First-principles data

Within r²SCAN+rVV10, Ge$_{3}$Se$_{7}$ (space group No. 5) is found to have a conventional cell volume (Z = 8) of 2229 Å³.

Within r²SCAN+rVV10, the bismuth indium oxide Bi$_{2}$InO$_{6}$ (space group No. 150) is found to have a unit-cell volume of 367.2 Å³ and a number of atoms in the cell of 27.

Ba3Ag2Sb4 (space group C2/m) was studied in hybrid DFT (HSE06), where its unit-cell volume equals 602.7 Å³, its number of formula units Z equals 2 and its volume per atom equals 33.48 Å³.

Be$_{2}$GeON$_{2}$ (space group No. 9) was studied in DFT (r2SCAN), where its volume of the unit cell (Z = 4) equals 204.2 Å³.

Within rev-vdW-DF2, In$_{3}$As$_{2}$Sb (space group No. 44) is found to have a unit cell volume (Z = 2) of 382.3 Å³ and a volume per atom of 31.86 Å³.

intermetallic BaLa$_{2}$Zn$_{2}$ (space group No. 65) was studied in HSE12s, where its unit cell volume (Z = 2) equals 347.3 Å³.

Within DFT (PBEsol), intermetallic AcRh$_{2}$ (space group No. 227) is found to have a volume of the unit cell (24 atoms) of 460.6 Å³.

the scandium bismuth telluride Sc$_{5}$Bi$_{4}$Te (space group No. 139) was studied in DFT (r2SCAN), where its unit cell volume equals 537.2 Å³ and its number of atoms in the cell equals 20.

Within DFT (r2SCAN), the titanium molybdenum germanide Ti$_{2}$MoGe$_{2}$ (space group No. 127) is found to have a unit cell volume (10 atoms) of 155.6 Å³.

Within SevenNet-0 (machine-learned potential), CoCu3 (space group Pm-3m) is found to have a unit cell volume (Z = 1) of 47.06 Å³.

Within DFT (r2SCAN), Co2ZrSi2 (space group I4/mmm) is found to have a cell volume (Z = 2) of 132.8 Å³.

Within DFT (r2SCAN), TiSnO4 (space group Cmmm) is found to have a unit-cell volume (12 atoms) of 135.0 Å³.